Task: estimate the r2SCAN+rVV10 result for Sr3Ni2Sb4 in C2/m.
Answer: field gradient Vzz (Ni) 3.90 ×10²¹ V/m², field gradient's asymmetry (Ni) 0.56, quadrupole coupling size (Ni) 15.3 MHz and highest NQR line (Ni) 8.03 MHz

Task: estimate the DFT-r2SCAN result for Ag$_{2}$CuInSe$_{4}$ in I-42m, #121.
Answer: field gradient Vzz (Ag) 10.5 ×10²¹ V/m², field gradient's asymmetry (Ag) 0.00, field gradient Vzz (Cu) 0.03 ×10²¹ V/m², field gradient Vzz (In) -10.2 ×10²¹ V/m², field gradient's asymmetry (In) 0.00 and quadrupole coupling size (In) 191 MHz

Task: estimate the DFT-r2SCAN result for calcite-type MgCO$_{3}$.
Answer: field gradient Vzz (Mg) -0.49 ×10²¹ V/m², field gradient's asymmetry (Mg) 0.00, quadrupole coupling size (Mg) 2.35 MHz, highest NQR line (Mg) 0.706 MHz, field gradient Vzz (C) 3.17 ×10²¹ V/m² and field gradient's asymmetry (C) 0.00

Q: What does DFT-r2SCAN give for Nb12NiIn3 in Pmmm?
A: The field gradient Vzz (Ni) is 0.54 ×10²¹ V/m², the field gradient's asymmetry (Ni) is 0.76, the quadrupole coupling size (Ni) is 2.11 MHz and the highest NQR line (Ni) is 1.15 MHz.

Task: estimate the r2SCAN+U+rVV10 result for CuSeO$_{4}$·5H$_{2}$O in P-1, #2.
Answer: field gradient Vzz (Se) 1.80 ×10²¹ V/m² and field gradient's asymmetry (Se) 0.61

Q: What does DFT-r2SCAN give for Sc$_{3}$WB$_{7}$ in Cmcm, #63?
A: The field gradient Vzz (W) is 25.2 ×10²¹ V/m² and the field gradient's asymmetry (W) is 0.38.

Q: What does r2SCAN+rVV10 give for GaSbTe$_{2}$ in R-3m, #166?
A: The field gradient Vzz (Ga) is 0.19 ×10²¹ V/m², the field gradient's asymmetry (Ga) is 0.00, the quadrupole coupling size (Ga) is 0.786 MHz, the highest NQR line (Ga) is 0.393 MHz, the field gradient Vzz (Sb) is 0.86 ×10²¹ V/m² and the field gradient's asymmetry (Sb) is 0.00.

Task: estimate the r2SCAN+rVV10 result for Fr$_{2}$ThPo$_{3}$ in C2/m, #12.
Answer: field gradient Vzz (Th) -2.86 ×10²¹ V/m², field gradient's asymmetry (Th) 0.34, quadrupole coupling size (Th) 215 MHz and highest NQR line (Th) 63.3 MHz